| Formula | Symmetry | System | Theory | Remark | Result |
|---|---|---|---|---|---|
| NaLiCa2AsP | Pm | 2/2 superlattice | r²SCAN | doubtful | hole conductivity effective mass (directional harmonic mean) 2.408 mₑ |
| In2Si2O7 | Fd-3m | +1% biaxial strain in the (001) plane | GAM | doubtful | hole conductivity effective mass (directional harmonic mean) 1.757 mₑ |
| BaGa2Se4 | Cccm | - | SCAN | - | hole conductivity effective mass (directional harmonic mean) 0.706 mₑ |
| ordered Sr0.5Ca0.5O | P-3m1 | 3/3 superlattice | HSE06 | - | hole conductivity effective mass (directional harmonic mean) 1.051 mₑ |
| BeZnSnSiAs4 | I-4 | - | r2SCAN-L | - | hole conductivity effective mass (directional harmonic mean) 0.170 mₑ; mixing energy relative to Be2SnSiAs4 and Zn2SnSiAs4 in the I-4 structure 19.34 meV/atom |
| Al4S4BrClI2 | P1 | - | r2SCAN+D3(BJ) | doubtful | hole conductivity effective mass (directional harmonic mean) 0.731 mₑ |
| Na5LiO6 | Cm | - | r2SCAN+D3(BJ) | doubtful | hole conductivity effective mass (directional harmonic mean) 4.489 mₑ |
| ScCa2TaO6 | P4/mmm | - | LDA | doubtful | hole conductivity effective mass (directional harmonic mean) 1.341 mₑ |
| Ca2CrMoO8 | I-4m2 | - | vdW-DF2 | - | hole conductivity effective mass (directional harmonic mean) 6.830 mₑ |
| Rb2PdO2 | Immm | - | PBEsol | - | hole conductivity effective mass (directional harmonic mean) 1.621 mₑ; isotropic shear modulus μ (Hill approximation) 25.66 GPa; aggregate Young's modulus Y (VRH) 67.24 GPa; ν_VRH 0.310; vL (polycrystal) 3.989 km s⁻¹ |
| ordered Sn0.25Ge0.75O2 | C2/m | - | PBEsol | - | hole conductivity effective mass (directional harmonic mean) 1.329 mₑ |
| BeMgZn2Te4 | P-42m | - | WC | - | hole conductivity effective mass (directional harmonic mean) 0.345 mₑ |